{"compound": "wolframite-type indium niobate", "method": "r2SCAN", "mass density [g/cm³]": 6.22, "formation energy ΔE_cp relative to the most competing phases [meV/atom]": -54, "atomization energy per atom [eV per atom]": 5.88}
{"compound": "MgZr3P4", "space_group": "#221", "method": "r2SCAN", "line resistivity at 8 nm linewidth and 300 K (square cross-section, r2SCAN) [uOhm cm]": 41.6}
{"compound": "NaBaPtP", "space_group": "#62", "method": "PBE", "calculated band gap [eV]": 0.00}
{"compound": "CsMnO2", "space_group": "I-42d", "method": "r2SCAN+U", "mass density [g/cm³]": 4.83, "DOS(E_F) [per eV per atom]": 0.32}
{"compound": "SnGe", "space_group": "#164", "method": "PBEsol", "volume [Å3/atom]": 28.6}
{"compound": "Zn16S15F (211) surface", "space_group": "#217", "method": "r2SCAN", "E_surf [J m⁻²]": 0.51}
{"compound": "PrPdCu4", "space_group": "#216", "method": "r2SCAN", "formation energy [eV per atom]": -0.28}
{"compound": "CsAlO2", "space_group": "Fd-3m", "system": "no spin", "method": "PBE", "calculated smallest direct band-gap energy E_g,dir [eV]": 4.30}
{"compound": "RbSbO2", "space_group": "#15", "method": "HSE06", "calculated smallest direct band-gap energy E_g,dir [eV]": 3.32, "mass density [g/cm³]": 4.55, "formation energy ΔE_cp relative to the most competing phases [meV/atom]": -42}
{"compound": "GaBP2", "space_group": "#156", "system": "P = 6 GPa", "method": "LDA", "volume [Å3/atom]": 14.6}
{"compound": "Y5PtTe4", "space_group": "C2/m", "method": "r2SCAN+rVV10", "volume [Å3/atom]": 28.5}
{"compound": "cubic hafnium molybdate", "space_group": "#198", "method": "r2SCAN", "volume [Å3/atom]": 17.4}
{"compound": "VCrPtGa", "space_group": "#216", "method": "r2SCAN", "mass density [g/cm³]": 10.87, "atomization energy per atom [eV per atom]": 4.49, "DOS(E_F) [per eV per atom]": 0.47}
{"compound": "C (carbon)", "space_group": "#166", "system": "atomically thin sheet, 1L nanosheet", "method": "rVV10", "energy of cleavage [J m⁻²]": 0.38}
{"compound": "K2BaSrAs2", "space_group": "#31", "method": "r2SCAN+rVV10", "mass density [g/cm³]": 3.60, "formation energy ΔE_cp relative to the most competing phases [meV/atom]": 18, "atomization energy per atom [eV per atom]": 3.02}
{"compound": "NaSrSb", "space_group": "#189", "method": "r2SCAN", "mass density [g/cm³]": 4.03, "formation energy ΔE_cp relative to the most competing phases [meV/atom]": -76, "atomization energy per atom [eV per atom]": 2.84}